Calculated properties

r2SCAN predicts that tetragonal BaPd4SbAs2 [P4/mmm] has a spectral width of the indefinite-permittivity range of 0.00 eV and a mean imaginary part of the interband dielectric function from 800 to 2500 nm of 26.

r2SCAN gives monoclinic La2In3Al2 [C2/m] a spectral width of the indefinite-permittivity range of 0.00 eV and a mean imaginary part of the interband dielectric function from 800 to 2500 nm of 38.

r2SCAN gives orthorhombic Mg2Ni4Si3 [Cmce] a spectral width of the indefinite-permittivity range of 0.00 eV and a mean imaginary part of the interband dielectric function from 800 to 2500 nm of 45.

r2SCAN gives tetragonal TiIrAuZn [P4mm] a spectral width of the indefinite-permittivity range of 0.00 eV and a mean imaginary part of the interband dielectric function from 800 to 2500 nm of 37.